formula & space group & system & method & result \\
\hline
LiNdO2 & P21/c & - & r2SCAN & shear modulus 64 GPa; Young's modulus 162 GPa \\
Na3P & Fm-3m & temperature: 600, bands: hse06, doping: 21 & Boltzmann transport with scattering in proportion to the density of states (r2SCAN's bands fitted to HSE06's, with spin-orbit coupling) & Seebeck coefficient with 10²¹ holes per cm³ at 600 K, with scattering in proportion to the density of states 146 μV/K \\
SrPd4Si2 & P42/mnm, tetragonal & - & r2SCAN & electrons per atom (filled shells, Pd 4d) 9.3; band centre from the Fermi level (filled shells, Pd 4d) -3.44 eV; electrons per atom (filled shells, Si 3p) 2.9; band centre from the Fermi level (filled shells, Si 3p) -3.62 eV \\
TaCu & P4/nmm & - & WC & density of states within about 0.2 eV of the Fermi level 0.769 states/eV per atom; mean Fermi velocity 4.515 10⁵ m/s \\
LiSnS2 & R-3m, rhombohedral & - & r2SCAN & plasma frequency 3.54 eV; rms Fermi velocity 5.14 ×10⁵ m/s; resistivity times mean free path 20.4 ×10⁻¹⁶ Ω m²; lowest plasma frequency 3.22 eV; highest plasma frequency 3.68 eV; resistivity times mean free path along best axis 19.1 ×10⁻¹⁶ Ω m² \\
Li8TaNb7O24 & R3 & - & r2SCAN & nearest neighbours (Nb–O) 1.88 Å; nearest neighbours (Ta–O) 1.90 Å; nearest neighbours (Li–O) 2.04 Å \\
Ca4V3O7 & R-3, rhombohedral & - & r2SCAN+U & density 4.23 g/cm³; energy above competing phases 34 meV/atom \\
HfZrCoCu & Amm2, orthorhombic & - & r2SCAN & sizes of spin moments (with spin-orbit coupling, Co) 1.04 μB \\
CuIrS2 & P2/m & - & r2SCAN shifted to the HSE06 gap & refractive index at 589 nm (at 6° from a) 3.84; refractive index at 589 nm (along b) 4.25; refractive index at 589 nm (nearly perpendicular to the ab plane) 4.07 \\
Ba2BiTaO6 & R-3 & - & r2SCAN shifted to the HSE06 gap & onset of direct absorption at 1 per μm 3.67 eV; calculated onset above band gap 0.06 eV; onset of direct absorption at 10 per μm 4.25 eV; direct absorption at 589 nm 0.00 per μm; efficiency of an ideal solar cell 0.5 μm thick by direct absorption 0.6 % \\
LaInTeO6 & P312, trigonal & - & r2SCAN & shear modulus 53.0 GPa; Young's modulus 141 GPa; Poisson ratio 0.32; density 6.11 g/cm³; hydrostatic bulk modulus 128 GPa; universal anisotropy index 0.62 \\
NbRu2Al & P4/mmm, tetragonal & - & AM05 & lowest optical phonon at the zone centre (negative if imaginary) 160.4 cm⁻¹ \\
Gd3NbO7 & Cmcm, orthorhombic & - & r2SCAN & Curie Weiss temperature -14 K \\
FrSc(SeO4)2 & P-3 & interstitial H, in equilibrium with the phases into which the crystal would decompose & r2SCAN with HSE06 band edges & formation energy with Fermi level at valence band top (charge +1) -1.87 eV; formation energy with Fermi level at valence band top (charge 0) 1.72 eV; formation energy with Fermi level at valence band top (charge -1) 4.64 eV \\
K4Sc14Se21 (001) surface & C2/m, monoclinic & - & r2SCAN & work function 0.98 eV \\
Sr2SnN2 & Cmce, orthorhombic & at a temperature of 300 K & r2SCAN & cubic forces at classical thermal displacements percent of harmonic 19; four phonon percent of heat carrying phonons scattering 8; tunnelling percent of conductivity 6 \\